Simulation summary

formula; symmetry; system; method; remark; result; observed
Ag1 Cr1 F8 Li2; No. 65; -; r2SCAN+U; -; "chromium electric field gradient (Vzz) -9.46 ×10²¹ V/m²; asymmetry parameter of the electric field gradient at Cr 0.54; Cr quadrupolar coupling magnitude 34.3 MHz; Cr NQR frequency ν_NQR (highest line) 18.0 MHz"; -
Ba4 Cl1 Sb1 Te2; No. 139; -; HSE06; -; computed energy band gap 1.22 eV; -
Ag1 F6 In1 Rb2; No. 225; -; r2SCAN shifted to the HSE06 gap; -; "static refractive index n(0) 1.51; clamped-ion dielectric permittivity ε(∞) 2.28; real refractive index (589 nm) 1.52; constringence 54; lowest photon energy with direct absorption coefficient α_dir ≥ 1 μm⁻¹ 4.47 eV; computed energy difference ΔE (absorption onset minus band gap) 0.74 eV"; -
Fe1 Nb1 Rh1 Zn1; No. 216; -; r²SCAN; -; computed energy band gap 0.00 eV; -
TiFe2Zn; P4/mmm; -; r²SCAN; -; mean imaginary part of the interband dielectric function from 800 to 2500 nm 37; -
Co1 Fe1 Ge1 Mn1; No. 216; -; r²SCAN; -; "L* 74; colour parameter a* 0.00; yellowness (b*) -9; CIELAB chroma C* 9"; -
AgBiS2; R-3m; -; r2SCAN + spin-orbit coupling; The undoped crystal's own electrons and holes change the coefficient by 10 μV/K or more up to 10¹⁹ per cm³ at 600 K and up to 10²⁰ at 900 K, and the second set's often at heavier doping and lower temperature too. Those values hang on the gap, and on giving electrons and holes the same relaxation time. r2SCAN usually makes a gap too narrow. HSE06 gives these bands a gap of 0.67 eV; "Seebeck coefficient S of the undoped material at 300 K 51 μV K⁻¹; Seebeck coefficient S of the undoped material at 600 K 116 μV K⁻¹; Seebeck coefficient S of the undoped material at 900 K 139 μV K⁻¹"; -
F1 Mg2 N1; No. 141; -; r²SCAN; -; energy offset between the first and second valence bands 0.50 eV; -
ordered Ga0.75Al0.25N; No. 6; -; r²SCAN; -; C46 0.6 GPa; -
Cd1 Cs1 Mg3 P3; No. 25; -; PBEsol; -; "hole eff. mass (directional harmonic avg.) 1.375 m_0; G_VRH 20.77 GPa; Hill Young's modulus EH 51.30 GPa; νH 0.235; longitudinal wave speed cL in a polycrystal 4.161 km/s"; -
Ru2BiO6; P-31m; -; r²SCAN; -; average volume per atom 12.5 A^3/atom; -
B4 Fe1 Mg1; No. 55; -; r²SCAN; -; "mean atoms-in-molecules (AIM) charge on Mg 1.72 e; mean atoms-in-molecules (AIM) charge on Fe 0.49 e; mean atoms-in-molecules (AIM) charge on B -0.55 e"; -
LiCdBiF6; P3; -; PBEsol; -; formation enthalpy -2.44 eV/atom; -
Ba2 Hf3 O8; No. 12; N at the O position, site 4i at 0.09 0 0.4; HSE06; -; "(2+/3+) thermodynamic transition level above the valence band edge 0.28 eV; (2+/3+) thermodynamic transition level below the conduction band edge 5.42 eV; (0/2+) thermodynamic transition level above the valence band edge 1.54 eV; (0/2+) thermodynamic transition level below the conduction band edge 4.16 eV; (-/0) thermodynamic transition level above the valence band edge 2.00 eV; (-/0) thermodynamic transition level below the conduction band edge 3.70 eV"; -
cubic BaSnO3; Pm-3m; -; TASK; -; "energy at which optical absorption first reaches 10 per micrometre 6.294 eV; reflectivity R(λ = 589 nm) 10.36 %; real refractive index (589 nm) 1.949; 589 nm extinction coefficient 0.000; real refractive index (193 nm) 2.191; 193 nm extinction coefficient 0.171"; refractive index 2.09 (cubic perovskite, single crystal, at 600 nm)
CuNiCo4Se8; F-43m; -; r²SCAN; -; "mean atoms-in-molecules (AIM) charge on Cu 0.44 e; mean atoms-in-molecules (AIM) charge on Ni 0.38 e; mean atoms-in-molecules (AIM) charge on Co 0.56 e; mean atoms-in-molecules (AIM) charge on Se -0.38 e"; -